We ran r2SCAN+rVV10 on tetragonal CdSnP₂(100) covered by tetragonal MgGeP₂(001) (remark: not checked against measurements) and found that its E_v(MgGeP₂) - E_v(CdSnP₂) is -0.28 eV and its E_c(MgGeP₂) - E_c(CdSnP₂) is 0.57 eV.
We ran r2SCAN+rVV10 with HSE06 band edges on hexagonal SrP(10-10) covered by tetragonal InGaAs₂(100) [zincblende (110)] and found that its E_v(InGaAs₂) - E_v(SrP) is -0.14 eV and its E_c(InGaAs₂) - E_c(SrP) is -0.72 eV.
When cubic Cu₃NbS₄(110) covered by tetragonal InGaP₂(112) [zincblende (110)] is calculated with r2SCAN+rVV10 with HSE06 band edges, the E_v(InGaP₂) - E_v(Cu₃NbS₄) is 0.479 eV and the E_c(InGaP₂) - E_c(Cu₃NbS₄) is -0.319 eV.
We ran r2SCAN+rVV10 with HSE06 band edges on cubic ZnSe(100) covered by cubic MgO(100), fit 2 and found that its E_v(MgO) - E_v(ZnSe) is -1.88 eV and its E_c(MgO) - E_c(ZnSe) is 2.48 eV.
When rhombohedral CaSnO₃(0001) covered by rhombohedral Al₂O₃(0001) is calculated with r2SCAN+rVV10 with HSE06 band edges, the E_v(Al₂O₃) - E_v(CaSnO₃) is -0.336 eV and the E_c(Al₂O₃) - E_c(CaSnO₃) is 3.06 eV.
We ran r2SCAN+rVV10 with HSE06 band edges on rhombohedral AlF₃(01-12) covered by tetragonal MgF₂(100) and found that its E_v(MgF₂) - E_v(AlF₃) is -0.26 eV and its E_c(MgF₂) - E_c(AlF₃) is -1.37 eV.
When cubic AlSb(100) covered by cubic GaSb(100), fit 2 is calculated with r2SCAN+rVV10, the E_v(GaSb) - E_v(AlSb) is 0.48 eV. As measured, the interface of GaSb with AlSb has a valence band offset of 0.39 eV (in size, (100) face, AlSb on GaSb(100), photoemission).
When orthorhombic SiS₂(010) covered by cubic CeO₂(110) is calculated with r2SCAN+rVV10 with HSE06 band edges, the E_v(CeO₂) - E_v(SiS₂) is 0.580 eV and the E_c(CeO₂) - E_c(SiS₂) is 0.181 eV.
We ran r2SCAN+rVV10 with HSE06 band edges on P4/nmm ThOSe(001) on Cmce LaOS(201) and found that its E_v(ThOSe) - E_v(LaOS) is -0.0239 eV and its E_c(ThOSe) - E_c(LaOS) is -1.23 eV.
When tetragonal TlSe(211) covered by hexagonal BeO(10-10), fit 2 is calculated with r2SCAN+rVV10 with HSE06 band edges, the E_v(BeO) - E_v(TlSe) is -3.56 eV and the E_c(BeO) - E_c(TlSe) is 5.51 eV.
We ran r2SCAN+rVV10 with HSE06 band edges on monoclinic Ga₂Se₃(010) covered by cubic BN(110) and found that its E_v(BN) - E_v(Ga₂Se₃) is -2.25 eV and its E_c(BN) - E_c(Ga₂Se₃) is 1.48 eV.
We ran r2SCAN+rVV10 with dielectric-dependent hybrid r2SCAN band edges on F-43m AlP(110) on P-4m2 AlGaAs2(100) [zincblende (110)] (remark: not checked against measurements) and found that its E_v(AlP) - E_v(AlGaAs₂) is -1.02 eV and its E_c(AlP) - E_c(AlGaAs₂) is -0.33 eV.